Zn3TeSe2 (No. 9), N-for-Se substitution (NSe), site 4a at 0.39 0.25 0.63, in the growth that favours it most
functional: r²SCAN+rVV10 with HSE06 band edges
formation energy (EF = Eg/2): 1.39 eV

C (No. 227), As at a substitutional site next to Sn at a substitutional site (AsC–SnC)
functional: DFT-HSE06
remark: As_C–Sn_C(0) may not be converged; shallow levels aren't counted
lowest charge at which the defect is stable: 0 e

TcNiBi2O6 (No. 14)
functional: r²SCAN+U
magnetization: 0.095 T

Os2B3 (P63/mmc)
functional: DFT-r2SCAN
remark: metallic, and in good metals electrons carry most of the heat
electronic contribution to the thermal conductivity at 300 K (Wiedemann–Franz law): 74 W m⁻¹ K⁻¹
Pugh's ratio B/G: 1.63
P-wave velocity VP: 6.72 km/s
shear sound velocity: 3.90 km/s
average elastic wave velocity vm: 4.33 km/s
Debye temperature θD: 608 K
minimum lattice contribution to the thermal conductivity: 1.8 W m⁻¹ K⁻¹

Sc3CuZn (Cmcm)
functional: DFT-r2SCAN
mean atomic volume: 19.2 Å³ per atom

KP (P212121), at 300 K
functional: r²SCAN+rVV10
intragrain lattice thermal conductivity along a for a grain size of 100 nm: 1.5 W m⁻¹ K⁻¹
lattice thermal conductivity κL of an individual 100 nm crystallite along the b axis: 0.73 W m⁻¹ K⁻¹
intragrain lattice thermal conductivity along c for a grain size of 100 nm: 0.73 W m⁻¹ K⁻¹

AlGa2Au6 (No. 12)
functional: DFT-r2SCAN
real part of the relative permittivity at 633 nm: -20
optical dielectric constant (imaginary part, 633 nm): 18

W4VGe2Si8 (No. 42), neutral W vacancy (Vac_W) (next to 1 Ge and 9 Si), 45-atom cell
functional: WC
DOS near EF (about ±0.4 eV): 0.261 states/eV per atom